Computed values

Calculations on YAgTe2 in Amm2, orthorhombic with r2SCAN+rVV10 yield a convex hull distance ΔE_hull of 72 meV/atom, a cohesive energy E_c of 4.14 eV/atom, a DOS at the Fermi level of 0.18 per eV per atom, a bare Sommerfeld coefficient of 1.64 mJ/(mol K²), a calculated density of 6.71 g/cm^3 and a heat of formation with spin-orbit effects included of -1.005 eV/atom. Measurements on YAgTe2 (trigonal, CuScS2 type, P3m1) find a density of 6.6 g/cm³ (X-ray). Calculations on Y2CoRu2 in Immm, orthorhombic with PBEsol+DMFT yield a Sommerfeld coefficient γ of 52.65 mJ/(mol K²). With PBEsol+DMFT, we obtain for BaZrPd2Sb2 in P-3m1, trigonal a Sommerfeld coefficient γ of 5.022 mJ/(mol K²). With DFT-r2SCAN, we obtain for YZrIr in Pnma, orthorhombic a convex hull distance ΔE_hull of 0.0 meV/atom, a cohesive energy E_c of 6.47 eV/atom, a DOS at the Fermi level of 0.85 per eV per atom, a bare Sommerfeld coefficient of 5.97 mJ/(mol K²), a calculated density of 9.21 g/cm^3 and a heat of formation with spin-orbit effects included of -0.830 eV/atom. With r2SCAN+rVV10, we obtain for CsEuHgSe3 in Cmcm, orthorhombic a convex hull distance ΔE_hull of 22 meV/atom, a cohesive energy E_c of 3.31 eV/atom, a DOS at the Fermi level of 0.48 per eV per atom, a bare Sommerfeld coefficient of 6.84 mJ/(mol K²), a calculated density of 6.27 g/cm^3 and a heat of formation with spin-orbit effects included of -1.325 eV/atom. Calculations on AuTe2F in Cm with r2SCAN+rVV10 yield a convex hull distance ΔE_hull of 85 meV/atom, a cohesive energy E_c of 3.10 eV/atom, a DOS at the Fermi level of 0.03 per eV per atom, a bare Sommerfeld coefficient of 0.32 mJ/(mol K²), a calculated density of 8.00 g/cm^3 and a heat of formation with spin-orbit effects included of -0.671 eV/atom. Calculations on YNi5Ge3 in Pnma, orthorhombic with r2SCAN, quasi-harmonic to first order, at constant pressure, with the electrons' part, if any yield a C_p(300 K) from r2SCAN of 216.9 J/(mol K). With DFT-r2SCAN, we obtain for SrY4In5 in P4/mmm, tetragonal a convex hull distance ΔE_hull of 22 meV/atom, a cohesive energy E_c of 3.61 eV/atom, a DOS at the Fermi level of 0.56 per eV per atom, a bare Sommerfeld coefficient of 13.2 mJ/(mol K²) and a calculated density of 6.08 g/cm^3.